Simulation summary

Sr3Si2As4 (space group No. 15), at T = 300 K; r²SCAN+rVV10; median phonon mean free path for heat conduction: 33 nm; median speed of heat-carrying phonons: 2.3 km/s; median phonon lifetime (heat-carrying modes): 12 ps
Na4BaCl6 (space group No. 63), at T = 300 K; r²SCAN+rVV10; median phonon mean free path for heat conduction: 4.9 nm; median speed of heat-carrying phonons: 1.8 km/s; median phonon lifetime (heat-carrying modes): 3.2 ps
rock-salt AlN, at T = 300 K; r2SCAN meta-GGA; median phonon mean free path for heat conduction: 66 nm; median speed of heat-carrying phonons: 8.0 km/s; median phonon lifetime (heat-carrying modes): 7.4 ps
AsP5 (space group No. 8), at T = 600 K; r²SCAN+rVV10; median phonon mean free path for heat conduction: 31 nm; median speed of heat-carrying phonons: 2.8 km/s; median phonon lifetime (heat-carrying modes): 10 ps
Gd2MoO3(SeO3)3 (space group P-1), at 300 K; r2SCAN meta-GGA; median phonon mean free path for heat conduction: 42 nm; median speed of heat-carrying phonons: 2.6 km/s; median phonon lifetime (heat-carrying modes): 16 ps
Er3CrS6 (space group No. 58), at T = 300 K; r2SCAN meta-GGA; median phonon mean free path for heat conduction: 23 nm; median speed of heat-carrying phonons: 2.3 km/s; median phonon lifetime (heat-carrying modes): 10 ps
IrP3O9 (space group No. 2), at T = 600 K; r2SCAN meta-GGA; median phonon mean free path for heat conduction: 17 nm; median speed of heat-carrying phonons: 2.8 km/s; median phonon lifetime (heat-carrying modes): 5.4 ps
Yb2O2S (space group No. 164), at T = 600 K; r2SCAN meta-GGA; median phonon mean free path for heat conduction: 31 nm; median speed of heat-carrying phonons: 2.3 km/s; median phonon lifetime (heat-carrying modes): 13 ps
Ca4As2Se (space group No. 227), at T = 300 K; r²SCAN+rVV10; median phonon mean free path for heat conduction: 51 nm; median speed of heat-carrying phonons: 2.0 km/s; median phonon lifetime (heat-carrying modes): 22 ps
MnIn(BO3)2 (space group No. 2), at T = 600 K; r²SCAN+U; median phonon mean free path for heat conduction: 19 nm; median speed of heat-carrying phonons: 3.5 km/s; median phonon lifetime (heat-carrying modes): 4.5 ps